DFT results

| formula | symmetry | functional | result |
|---|---|---|---|
| HInO₂ | Pmn2₁ | DFT-r2SCAN | electron Fröhlich parameter α_e 1.18; electron polaron binding energy E_p 88 meV; electron-polaron mass m_pol 0.33 m0; Fröhlich electron-phonon coupling parameter for holes 4.32; stabilisation energy of the hole polaron 338 meV; mean LO phonon frequency ω_LO 73 meV |
| Ca2ZnMoN4 | Pmn21 | DFT-r2SCAN | electron Fröhlich parameter α_e 2.32; electron polaron binding energy E_p 148 meV; Fröhlich electron-phonon coupling parameter for holes 2.74; stabilisation energy of the hole polaron 175 meV; mean LO phonon frequency ω_LO 62 meV |
| Na₂H₂P₂O₆·6H₂O | C2/c | r2SCAN+rVV10 and r2SCAN | electron Fröhlich parameter α_e 3.11; electron polaron binding energy E_p 230 meV; electron-polaron mass m_pol 1.6 m0; mean LO phonon frequency ω_LO 72 meV |
| IrN₆Na₃O₁₂ | R3̄m | DFT-r2SCAN | electron Fröhlich parameter α_e 9.03; Fröhlich electron-phonon coupling parameter for holes 5.82; mean LO phonon frequency ω_LO 39 meV |